Simulation summary

According to HSE06, Pb2HfTiO6 (Pmm2) has a calculated electronic band gap of 3.4 eV.
At the PET-OMat-S (machine-learned potential) level, Ag₂CoTi (No. 99) shows a lowest Γ-point phonon frequency excluding acoustic modes (imaginary reported as negative) of 91.62 cm⁻¹.
At the PBEsol level, SnNiCuAg (No. 6) (SL with (m, n) = (4, 4)) shows an average distance d_avg from Cu to the 12 nearest atoms of 2.773 angstrom and an average distance d_avg from Ni to the 12 nearest atoms of 2.733 angstrom.
At the r2SCAN level, Ta₃ZrC₄ (No. 47) shows a cell length a of 3.195 angstrom, a b lattice parameter of 4.516 angstrom, a lattice parameter c of 6.406 angstrom, a crystallographic density Dx of 12.25 g/cc and an average nearest-neighbor distance ⟨dNN⟩ of 2.242 angstrom.
At the r2SCAN level, GaTaRh₂ (No. 225) shows a crystallographic density Dx of 12.73 g/cc, an atomization energy per atom of 6.01 eV atom⁻¹ and a DOS at EF of 0.93 per eV per atom.
At the r2SCAN level, fcc platinum ([110]–[001] shear strain: +2.4%) shows a total EPC strength λ of 0.686 and an electron mean free path at 300 K of 5.167 nm. Experiment gives unstrained Pt (Fm-3m) an electron–phonon coupling constant of 0.6 (empirical, from tunnelling, Tc and specific heat).
According to PBEsol+DMFT at 600 K with a fixed double counting, Mn₂CaSi₂ (No. 139) (double counting: fixed, kelvin: 600) has a spectral weight on magnetic ions normalised to the total at the poorer edge of the DMFT energy gap, assigned 0 if there is no gap or a broad band sets it of 0.0 %.
According to PBEsol, NaIrSeS (P3m1) (temperature: 300) has a largest eigenvalue of the κl tensor at 300 K (Peierls–Boltzmann equation, DFT-PBEsol) of 15.44 W/(m·K), a κL along the lowest-κL direction (PBEsol, 300 K) of 1.38 W/(m·K), a lattice thermal conductivity anisotropy ratio (max/min) at 300 K in PBEsol of 11.2, an orientation-averaged κph at 300 K with all elements monoisotopic, from PBEsol Boltzmann transport of 10.86 W/(m·K), a mean relative phonon linewidth at 300 K (BTE, PBEsol) of 1.3 % and a MFP above which phonons contribute half of κL at 300 K from the Boltzmann transport equation with PBEsol of 52.7 nm.
At the r2SCAN level, SrBe₂P₂O₈ (No. 147) shows a total magnetic moment per atom of 0.0 μB per atom.
At the PBEsol level, Re₂TiEr₂Si₃ (No. 63) shows a volume of 16 Å³/atom.
According to PBEsol, B1 barium selenide (uniaxial strain ∥ [111]: -3%) has a cell length a of 6.545 angstrom, a crystallographic density Dx of 5.129 g/cc, an average nearest-neighbor distance ⟨dNN⟩ of 3.273 angstrom, a shortest Ba–neighbor distance in the first coordination shell of 3.273 angstrom, a distance from Ba to its farthest first-shell neighbor of 3.273 angstrom and a strain averaged over the two transverse directions of 1.014 %. In the lab, unstrained BaSe (B1, Fm-3m) shows a density of 5.02 g/cm³. In the lab, unstrained BaSe (Fm-3m) shows a = 6.6 Å.
At the r²SCAN linear response, mean field level, VLiF₃ (No. 148) (transition: Néel) shows a T_N^MFA (linear response) of 558 K.
According to r2SCAN, CeB₂C (No. 166) has a total magnetic moment per atom of 0.0 μB per atom.
According to r²SCAN+rVV10 with independent particles and HSE06's gap, at long wavelengths, Rb₂GeI₂Br₂ (No. 42) (gap: HSE06, wavelength: 589, thickness: 500) has a n(0) (IPA) of 2.21 and an independent-particle birefringence Δn in the long-wavelength limit of 0.129.
According to r²SCAN+rVV10, Li₂SeCl₆ (No. 5) has a volume of 22 Å³/atom.
At the HSE06 level, NaTbO2 (I41/amd) shows a formation energy per atom of -2.9 eV atom⁻¹.
At the SCAN level, fcc copper (at p = 3 GPa) shows a density of states within about 0.2 eV of the Fermi energy of 0.282 states/eV per atom and a mean magnitude of the group velocity on the Fermi surface of 11.47 10⁵ m/s.
According to PBEsol, GaAlP₂ (No. 115) has a lowest Γ-point phonon frequency excluding acoustic modes (imaginary reported as negative) of 116.9 cm⁻¹, a mean κ_lat (T = 300 K) of 45.84 W/(m·K), a lattice thermal conductivity perpendicular to the c axis at 300 K of 49.87 W/(m·K), a lattice thermal conductivity parallel to c (300 K) of 37.80 W/(m·K) and an average lattice thermal conductivity of the isotopically pure crystal at 300 K of 46.93 W/(m·K).
At the rev-vdW-DF2 level, a sheet of BAs (boron arsenide) (No. 194) (3L) shows a cleaving energy of 0.3 J/m2.
At the r2SCAN level, Ba₃B₂N₄ (barium nitridoborate) (No. 52) shows an electronic contribution to the dielectric constant of 7.25, a frequency of the lowest Γ-point optical mode of -104 cm⁻¹ and a wavenumber of the highest vibrational mode at the Brillouin zone center with TO–LO splitting of 960 cm⁻¹.
At the PBE level, ScAl2 (P63/mmc) shows a calculated electronic band gap of 0.0 eV. As measured, ScAl2 (C15 (Cu2Mg type), Fd-3m) has a band gap of 0 eV (a metal, no gap).
At the r2SCAN level, ReTa₃ (No. 223) shows a B0 of 251 GPa.
According to the study of a defect (r²SCAN, against HSE06's band edges), P substituting for S (P(S)) in chalcopyrite silver aluminum sulfide has a defect formation energy at mid-gap under the most favorable growth conditions of 1.15 eV.
At the PBEsol level, rock salt scandium arsenide ((001) plane strained biaxially by +2.4%, remaining dimensions unchanged) shows a ρ0 × λ (∥ c) of 39.26 10⁻¹⁶ Ω m², a strain energy of 16.08 meV/atom and an average in-plane stress (σxx + σyy)/2 (tensile > 0) of 5.091 GPa.